Computed values

As1 Co1 S1 (space group Pmn2₁) | r2SCAN | Pugh ratio (K/G): 1.28 | compressional wave velocity: 6.79 km/s | transverse sound velocity: 4.20 km/s | Debye-averaged speed of sound: 4.63 km/s | θD: 563 K | minimum lattice thermal conductivity: 1.4 W/mK